Calculated properties

At the r2SCAN+U shifted to the HSE06 gap level, VP2O6 (space group C2/c) shows a RI (long-wavelength limit) of 1.68, an electronic dielectric constant of 2.82, a refractive index at 589 nm of 1.69, a long-wavelength birefringence of 0.033, a birefringence Δn at 589 nm of 0.035 and a νd of 59. According to r2SCAN, Li4SnC4 (space group P-3m1) has a cell volume per atom of 15 A^3/atom.